DFT results

Compound; Theory; Remark; Result
hexagonal MoSe2(0001) deposited on monoclinic Ta2O5(100); r2SCAN+rVV10 with HSE06 band edges; -; "valence offset (film less substrate) 3.47 eV; conduction offset (film less substrate) 0.188 eV"
cubic AlAs(110) deposited on tetragonal AlInP2(112) [zincblende (110)], fit 4; r2SCAN+rVV10 with HSE06 band edges; this method missed its lab check; "valence offset (film less substrate) 0.09 eV; conduction offset (film less substrate) -0.12 eV"
P63/mmc MoS2(0001) on R-3m RbSmSe2(0001); r2SCAN+rVV10 with HSE06 band edges; 4f levels left out; "valence offset (film less substrate) -0.988 eV; conduction offset (film less substrate) -2.05 eV"
tetragonal MgAs4(101) deposited on hexagonal BeO(10-10); r2SCAN+rVV10 with HSE06 band edges; -; "valence offset (film less substrate) 3.49 eV; conduction offset (film less substrate) -4.71 eV"
cubic AlP(110) deposited on tetragonal ZnGeP2(110), fit 4; r2SCAN+rVV10; this method missed its lab check; "valence offset (film less substrate) -0.62 eV; conduction offset (film less substrate) -0.14 eV"
monoclinic BiVO4(010) deposited on rhombohedral Bi2GeTe4(0001); r2SCAN+rVV10 with HSE06 band edges; -; "valence offset (film less substrate) -2.45 eV; conduction offset (film less substrate) 0.347 eV"
tetragonal AlInAs2(100) [zincblende (110)] deposited on rhombohedral CaSnF6(01-12); r2SCAN+rVV10 with HSE06 band edges; -; "valence offset (film less substrate) 6.64 eV; conduction offset (film less substrate) 0.0648 eV"
P-4m2 AlGaAs2(100) [zincblende (110)] on P-3m1 Mg3Sb2(0001); r2SCAN+rVV10 with HSE06 band edges; -; "valence offset (film less substrate) -0.31 eV; conduction offset (film less substrate) 0.92 eV"
cubic ErNiSb(110) deposited on hexagonal MoTe2(0001); r2SCAN+rVV10 with HSE06 band edges; 4f levels left out; "valence offset (film less substrate) 0.758 eV; conduction offset (film less substrate) -0.0529 eV"
orthorhombic Ca2GeO4(010) deposited on monoclinic ScAl3N4(010) [wurtzite (11-20)]; r2SCAN+rVV10 with HSE06 band edges; -; "valence offset (film less substrate) -1.49 eV; conduction offset (film less substrate) -1.08 eV"
P-4m2 AlInP2(100) [zincblende (110)] on C2 BaTi2O5(10-1); r2SCAN+rVV10 with HSE06 band edges; -; "valence offset (film less substrate) 2.53 eV; conduction offset (film less substrate) 1.15 eV"
hexagonal CaIn2P2(10-10) deposited on cubic InP(110); r2SCAN+rVV10 with HSE06 band edges; -; "valence offset (film less substrate) 1.24 eV; conduction offset (film less substrate) 0.99 eV"
cubic KCl(100) deposited on tetragonal Ca4P2O(001); r2SCAN+rVV10 with HSE06 band edges; -; "valence offset (film less substrate) -4.20 eV; conduction offset (film less substrate) 0.358 eV"
orthorhombic PbBr2(001) deposited on cubic InP(111)B; r2SCAN+rVV10 with HSE06 band edges; -; valence offset (film less substrate) -2.39 eV
I-42d CuAlS2(101) on I-42m Zr3GeO8(103); r2SCAN+rVV10 with HSE06 band edges; -; "valence offset (film less substrate) 2.41 eV; conduction offset (film less substrate) -0.17 eV"
F-43m ScAuSn(100) on I4/mmm SnF4(001); r2SCAN+rVV10 with HSE06 band edges; -; "valence offset (film less substrate) 5.48 eV; conduction offset (film less substrate) 0.09 eV"
cubic KI(100) deposited on SiO2(001) [I-42d]; r2SCAN+rVV10 with HSE06 band edges; -; "valence offset (film less substrate) 3.07 eV; conduction offset (film less substrate) -0.0492 eV"
C2/c BiO2(11-1) on P42/mnm SnO2(110); r2SCAN+rVV10 with HSE06 band edges; -; "valence offset (film less substrate) 0.42 eV; conduction offset (film less substrate) -0.12 eV"
tetragonal InGaP2(100) [zincblende (110)] deposited on tetragonal ZnSiAs2(110); hybrid DFT (HSE06); not checked against measurements; "valence offset (film less substrate) -0.23 eV; conduction offset (film less substrate) -0.13 eV"
rhombohedral Sb2Te3(0001) deposited on tetragonal GeO2(100); r2SCAN+rVV10 with HSE06 band edges; -; "valence offset (film less substrate) 3.95 eV; conduction offset (film less substrate) 0.413 eV"
tetragonal CuAlS2(110) deposited on tetragonal ZrO2(100); r2SCAN+rVV10 with HSE06 band edges; -; "valence offset (film less substrate) 3.66 eV; conduction offset (film less substrate) 1.11 eV"
orthorhombic InS(010) deposited on orthorhombic Sr2Nb2O7(010); r2SCAN+rVV10 with HSE06 band edges; -; "valence offset (film less substrate) 2.67 eV; conduction offset (film less substrate) 0.507 eV"
cubic Li2Te(111) deposited on tetragonal SnO2(100), fit 2; r2SCAN+rVV10 with HSE06 band edges; -; "valence offset (film less substrate) 2.90 eV; conduction offset (film less substrate) 2.97 eV"
Imma SiB3(100) on F-43m YNiSb(100); r2SCAN+rVV10 with HSE06 band edges; -; "valence offset (film less substrate) -1.17 eV; conduction offset (film less substrate) 0.62 eV"